formula  symmetry  system  theory  remark  E_vac − E_CBM [eV]
AlBaGaTe4(210) slab  P4/nbm  top layer BaTe (out of BaGaAlTe2), then Te, GaAlTe (out of BaGaAlTe2) and Te, from the bulk band edges  HSE06  -  2.99
N2U(111) slab  Fm-3m  12.1 Å film  rSCAN  -  4.72
KLiS(11-20) slab  P63/mmc  4.2 Å film  r²SCAN+D3(BJ)-ATM  -  1.17
Gd11O24Y5(001) slab  C2  top layer GdO3, then GdY, from the bulk band edges  HSE06  -  0.28
BrRhTe  -  free-standing 2D crystal  PBEsol  -  5.16
CdZn7Se8  F-43m  (100) surface, ending in half a plane of Zn over 4 Se, from the bulk band edges  r2SCAN  -  3.93
C2CaO6Sr(010) slab  Pmc21  top layer O, then 2 O, from the bulk band edges  HSE06  -  0.35
ZnSbAsO6  P-31c  (10-13) surface, ending in half a plane of O over SbO2, Zn, SbO2, 2 O and O, from the bulk band edges  HSE06  -  5.17
AsLaORu(100) slab  P4/nmm  4.1 Å film  PBEsol  -  4.10
Ga2Mn2Se5  -  free-standing 2D crystal, two layers, parallel, Se over Se  HSE06  doubtful  4.01
LaY7O12  I212121  (011) surface, ending in Y over O, from the bulk band edges  r2SCAN  -  0.65
BaCoF4(100) slab  Cc  top layer BaCoF4, then BaCoF4, from the bulk band edges  r²SCAN+U  -  1.26